## ordered SnTe₀.₂₅S₀.₇₅ (Pm, no. 6)
r2SCAN+rVV10 results
elastic constant (C46): -1.2 GPa